| Crystal | Space group | Method | Result |
|---|---|---|---|
| hexagonal NaLiSe2 | P63/mmc, hexagonal | PET-OMAD-S+D3(BJ) (machine-learned potential) | unit cell volume (8 atoms) 161.5 Å³ |
| trigonal CSi3 | P3m1, trigonal | rSCAN | conventional cell volume 58.62 Å³; number of formula units Z 1 |
| rhombohedral B2SeS | R3m, rhombohedral | rev-vdW-DF2 | volume of the unit cell (hexagonal axes) 179.5 Å³; number of formula units Z 3 |
| CsCl-type ZrCu | - | PW91 | cell volume (2 atoms) 34.53 Å³; volume per atom 17.27 Å³ |
| tetragonal Mg2YSi2 | I4/mmm, tetragonal | r²SCAN | conventional cell volume (Z = 2) 200.6 Å³ |
| rhombohedral Ga3Al2PAs4 | R3m, rhombohedral | PET-OMat-S+D3(BJ) (machine-learned potential) | volume of the conventional unit cell (hexagonal axes, 30 atoms) 669.2 Å³ |
| trigonal Ga4B2PSb5 | P3m1, trigonal | r2SCAN0 | unit cell volume (12 atoms) 278.7 Å³ |
| AuPbAs | P3m1 | HSE12s | volume of the unit cell (3 atoms) 72.94 Å³ |
| orthorhombic CsMoTcO7 | Pma2, orthorhombic | r2SCAN+U+rVV10 | unit cell volume 382.2 Å³; number of formula units Z 2; volume per atom 19.11 Å³ |
| RbCuUTe3 | Cmcm | r2SCAN+rVV10 | unit cell volume (Z = 4) 789.6 Å³ |
| trigonal Zr10Ge7 | P-31m, trigonal | GGA-PBEsol | unit cell volume 322.9 Å³; number of atoms in the cell 17 |
| hexagonal ZrIr3 | P63/mmc, hexagonal | r²SCAN | unit cell volume 124.7 Å³; number of formula units Z 2; volume per atom 15.59 Å³ |